With r2SCAN meta-GGA, we obtain for La2Se3 (P2_1/m, monoclinic) a volume of the conventional unit cell (Z = 2) of 306.3 Å³. Calculations on hexagonal SnTi3 with optB88-vdW yield a unit cell volume (8 atoms) of 142.8 Å³. Calculations on AuLiAg6Pt4 (I4/mmm, tetragonal) with HSE06 hybrid DFT yield a volume of the conventional unit cell of 391.1 Å³ and a number of formula units Z of 2. With DFT (PBE), we obtain for Pt2MgTm (Fm-3m, cubic) a cell volume of 296.5 Å³, a number of atoms in the cell of 16 and a volume per atom of 18.53 Å³. With PET-OMat-S (machine-learned potential), we obtain for TiZr2HfO8 (Pmm2, orthorhombic) a unit cell volume of 133.7 Å³ and a number of formula units Z of 1. With DFT (PBEsol), we obtain for Cu4Mg3S5Se2 (R3m, rhombohedral) a unit-cell volume (hexagonal axes, 42 atoms) of 835.6 Å³. Calculations on Sn2Zn2GeO8 (C2/m, monoclinic) with r2SCAN meta-GGA yield a cell volume (Z = 2) of 325.3 Å³. With r2SCAN meta-GGA, we obtain for Zr4BN3 (C2/m, monoclinic) a volume of the unit cell of 202.9 Å³ and a number of formula units Z of 2. Calculations on V6BiSb3 (R3m) with r2SCAN meta-GGA yield a volume of the unit cell (hexagonal axes, Z = 3) of 540.7 Å³. With DFT (PBEsol), we obtain for AuNaF4 (I4/mcm, tetragonal) a conventional cell volume (24 atoms) of 334.3 Å³ and a volume per atom of 13.93 Å³. With rSCAN, we obtain for L12 Cu3Al a cell volume of 48.32 Å³, a number of formula units Z of 1 and a volume per atom of 12.08 Å³. Calculations on PbSb2O6-type MnSb2O6 with r²SCAN+U yield a unit cell volume (Z = 1) of 109.9 Å³ and a volume per atom of 12.21 Å³. With r2SCAN meta-GGA, we obtain for hexagonal Pd2Si a cell volume (Z = 3) of 127.0 Å³. With HSE06 hybrid DFT, we obtain for AuScLa2 (P4mm, tetragonal) (remark: doubtful: it relaxed to a cell whose proportions differ from the given one's by over 8%) a unit cell volume (Z = 1) of 117.6 Å³. With r2SCAN meta-GGA, we obtain for Aurivillius-phase Ti4Bi4CaO15 (Cmc2_1, orthorhombic) a cell volume of 1209 Å³, a number of atoms in the cell of 96 and a volume per atom of 12.59 Å³. Calculations on FeSi-type MnSi with PET-OMat (a learned potential that was trained on PBE), at its own relaxed structure and not DFT's yield a cell volume (8 atoms) of 92.48 Å³. Calculations on BiLiO3 (R3c, rhombohedral) with DFT (PBEsol) yield a unit-cell volume (hexagonal axes) of 349.1 Å³ and a number of formula units Z of 6. Calculations on perovskite TaKO3 with vdW-DF3-opt2 yield a unit-cell volume (5 atoms) of 64.00 Å³. Calculations on glaserite-type V2ScK3O8 with DFT (PBE) yield a unit cell volume of 223.0 Å³ and a number of atoms in the cell of 14. With PET-OMAD-S (machine-learned potential), we obtain for Sc4GaN5 (R-3m) a cell volume (hexagonal axes) of 323.5 Å³ and a number of formula units Z of 3. With DFT (PBEsol), we obtain for RuCr3Mo2Mn2 (Pmmm, orthorhombic) (remark: doubtful) a unit cell volume (Z = 1) of 101.6 Å³. Calculations on ZnBeTe2 (I-42d, tetragonal) with MACE-MPA-0 (machine-learned potential) yield a volume of the unit cell (Z = 4) of 419.5 Å³ and a volume per atom of 26.22 Å³. With DFT (PBEsol), we obtain for Fe5CoAl2 (Pbam) a cell volume of 184.4 Å³ and a number of atoms in the cell of 16. Calculations on InCu2BaSe2S2 (Fmm2, orthorhombic) with DFT (PBEsol) yield a unit-cell volume of 735.4 Å³ and a number of formula units Z of 4.